| Crystal | Symmetry | Case | Method | Energy relative to the unstrained cell [meV/atom] | Uniaxial stress, positive in tension [GPa] |
|---|---|---|---|---|---|
| Na2PbSnCl6 | R3 | -1% uniaxial strain along [0001] | AM05 | 0.189 | -0.143 |